Computed values

| Crystal | Space group | Method | Remark | Result |
|---|---|---|---|---|
| AlCuCa | P-62m | LDA | - | unit-cell volume 167.1 Å³; number of formula units Z 3 |
| Mg₃PAs | Pmm2 | LDA | - | unit cell volume 113.0 Å³; number of atoms in the cell 5; volume per atom 22.61 Å³ |
| NbOCl₂Br | C2/m | HSE06+D3(BJ) | - | volume of the unit cell (20 atoms) 466.3 Å³ |
| GeO₂ | I-42d | r²SCAN | - | volume of the conventional unit cell 192.0 Å³; number of atoms in the cell 12; volume per atom 16.00 Å³ |
| Zr₂HfS₃Se₃ | P3m1 | vdW-DF3-opt2 | - | unit cell volume (Z = 1) 212.4 Å³ |
| Nb₃Te₄ | P6₃/m | SevenNet-l3i5 (machine-learned potential) | - | unit cell volume (14 atoms) 370.8 Å³ |
| MoLiF₄ | P2₁/c | r2SCAN+U+rVV10 | - | unit cell volume 141.0 Å³; number of atoms in the cell 12 |
| TaAg₃S₄ | P-43m | r²SCAN | - | cell volume 225.1 Å³; number of atoms in the cell 8; volume per atom 28.14 Å³ |
| P₂Se₃ | P2₁/c | r2SCAN+rVV10 | - | cell volume 505.4 Å³; number of formula units Z 4 |
| Ag₂Nb | Immm | HISS | - | unit cell volume 102.8 Å³; number of atoms in the cell 6 |
| Ba3HfMn2O9 | P3m1 | r²SCAN | - | volume of the conventional unit cell (Z = 1) 189.3 Å³ |
| Zn₂PtSc₃ | P-3m1 | MS-B86bl | - | unit cell volume 110.1 Å³; number of atoms in the cell 6; volume per atom 18.36 Å³ |
| alpha-CdSO4 | Pmn21 | r²SCAN | - | cell volume V (12 atoms) 146.9 Å³ |
| Cu₃Mn₅ | I4/mmm | GGA-PBEsol | not the ground state; doubtful | volume of the conventional unit cell (Z = 2) 182.6 Å³ |
| ScMoSnN | P-3m1 | GGA-PBEsol | - | cell volume (Z = 2) 123.7 Å³ |
| CuY₃SiS₇ | P6₃ | r²SCAN | - | conventional cell volume 482.9 Å³; number of atoms in the cell 24 |
| RbK5AsBi | P-6m2 | r²SCAN | - | unit cell volume 342.5 Å³; number of atoms in the cell 8 |
| WMoTa₁₀ | C2/m | PET-MAD-S 1.6 (machine-learned potential) | - | unit cell volume 424.3 Å³; number of formula units Z 2 |
| Al₆RhNi₃Nb₂ | I4mm | PET-MAD-S 1.6 (machine-learned potential) | - | conventional cell volume 327.8 Å³; number of atoms in the cell 24 |
| Zn₃O₂ | P-4m2 | r²SCAN | - | cell volume V (5 atoms) 70.20 Å³ |
| ReMoS₄ | Pmma | rev-vdW-DF2 | - | unit cell volume (12 atoms) 211.2 Å³ |
| Cu₂Te | C2/m | LDA | - | unit cell volume (Z = 4) 212.0 Å³ |
| Heusler InAu₂Y | Fm-3m | r2SCAN+SOC | - | volume of the conventional unit cell (Z = 4) 333.8 Å³ |
| In₂Zn | I4/mcm | HSE | - | cell volume V (Z = 4) 271.7 Å³ |
| LuOCl | R-3m | r²SCAN | - | unit-cell volume (hexagonal axes) 339.1 Å³; number of formula units Z 6; volume per atom 18.84 Å³ |
| Ni₂IrTa | P4/mmm | OFR2 | - | unit cell volume (Z = 1) 51.87 Å³ |
| ReBaN₃ | Cmcm | HSE | - | conventional cell volume 322.7 Å³; number of formula units Z 4; volume per atom 16.14 Å³ |
| InNi₂Ho₄Ge₄ | C2/m | GGA-PBE | - | conventional cell volume (Z = 2) 435.8 Å³ |
| zinc-blende CuCl | F-43m | r²SCAN | - | unit cell volume (8 atoms) 154.4 Å³; volume per atom 19.30 Å³ |
| NiCuLaGe₂ | I-4m2 | GGA-PBEsol | - | volume of the unit cell (10 atoms) 172.1 Å³; volume per atom 17.21 Å³ |
| IrOsCe | Imma | r²SCAN | - | cell volume V (Z = 4) 218.9 Å³; volume per atom 18.24 Å³ |
| NbLaMg₂O₆ | R3 | r²SCAN | - | conventional cell volume (hexagonal axes) 359.5 Å³; number of atoms in the cell 30; volume per atom 11.98 Å³ |